Computed values

Li3CaB6C6 in P-31m, No. 162 / r2SCAN / volume of the unit cell 151.8 Å³ / number of atoms in the cell 16
Zr2AuAs4 in P-4m2, No. 115 / OFR2 / unit-cell volume 135.0 Å³ / number of formula units Z 1
wurtzite HgS / TM / cell volume 103.9 Å³ / number of formula units Z 2 / volume per atom 25.97 Å³
TiO(SeO3) in P2_1/c, No. 14 / HSE06 / cell volume V (24 atoms) 314.2 Å³
SrCuO2 in Cmcm / PET-OMAD-S (machine-learned potential) / cell volume V 224.5 Å³ / number of atoms in the cell 16
La2SbS in C2/m, No. 12 / PBEsol / unit cell volume (8 atoms) 235.3 Å³
YAu2Si2 in I4/mmm, No. 139 / PET-OMat-S (machine-learned potential) / cell volume V 186.6 Å³ / number of formula units Z 2
GaSeCl in Pnnm, No. 58 / r²SCAN+D4 / cell volume V (Z = 4) 304.1 Å³
TaVC2 in P-6m2, No. 187 / PBEsol / volume of the unit cell 47.10 Å³ / number of atoms in the cell 4 / volume per atom 11.78 Å³
Sr3GeO in Pnma / MACE-MPA-0 (machine-learned potential) / volume of the unit cell (20 atoms) 517.6 Å³
3R-AgInO2 / BEEF-vdW / volume of the unit cell (hexagonal axes) 187.4 Å³ / number of formula units Z 3
ThPb in Fm-3m, No. 225 / r2SCAN / cell volume 272.4 Å³ / number of formula units Z 4
ordered Hf0.5Zr1.5Pt in P4mm, No. 99 / PET-OMat-S (machine-learned potential) / unit cell volume (6 atoms) 119.5 Å³
Rh2CdSn in Fm-3m, No. 225 / AM05 / unit cell volume 255.7 Å³ / number of formula units Z 4
TaMnIrNi in Pmmm, No. 47 / r2SCAN (remark: doubtful) / volume of the unit cell (4 atoms) 54.95 Å³
Ba3Ca4O7 in Immm, No. 71 / rigid-ion Morse (force field) / conventional cell volume 465.1 Å³ / number of formula units Z 2 / volume per atom 16.61 Å³
alpha-cristobalite GeO2 in P41212 / PBEsol (remark: doubtful) / cell volume (12 atoms) 178.2 Å³
ordered K0.5Na0.5CrTe2 in Imma, No. 74 / r2SCAN / unit cell volume (32 atoms) 884.8 Å³
Ti4CuZn in P4/mmm / r2SCAN / unit cell volume (6 atoms) 93.81 Å³
Ga2AlIn2As5 in R3m, No. 160 / TM / unit-cell volume (hexagonal axes) 741.5 Å³ / number of formula units Z 3 / volume per atom 24.72 Å³
KUSe2Cl in P21/m / r²SCAN+rVV10 / volume of the unit cell (Z = 2) 314.9 Å³
PbHg3S2Te2 in R3m, No. 160 / vdW-DF2 / cell volume V (hexagonal axes, Z = 3) 894.4 Å³
NiAl3 in Pnma / SevenNet-0 (machine-learned potential) / cell volume V 235.9 Å³ / number of formula units Z 4 / volume per atom 14.74 Å³
fcc Ir in Fm-3m / PBE / unit cell volume (4 atoms) 58.19 Å³ / volume per atom 14.55 Å³
AgCuZnSiTe4 in I-4, No. 82 / PET-MAD-S 1.6 (machine-learned potential) / volume of the unit cell (16 atoms) 452.3 Å³
V3CAs in Cmcm, No. 63 / HSE06 / volume of the unit cell (20 atoms) 234.2 Å³
Li6Np2O7 in P-1, No. 2 / r2SCAN / cell volume (15 atoms) 184.5 Å³
GaAlSb2 in R3m, No. 160 / PBE / unit-cell volume (hexagonal axes) 364.9 Å³ / number of formula units Z 3 / volume per atom 30.41 Å³
CuS in P4_2/mmc, No. 131 / HSE06 / unit cell volume (4 atoms) 72.92 Å³
HfZrLiZn in P4mm, No. 99 / r2SCAN / unit-cell volume (4 atoms) 72.60 Å³
ZrPtGe2 in Pmn2_1, No. 31 / PBE / unit cell volume (Z = 2) 145.1 Å³
InAl2As3 in Imm2, No. 44 / PBEsol / volume of the conventional unit cell (12 atoms) 294.1 Å³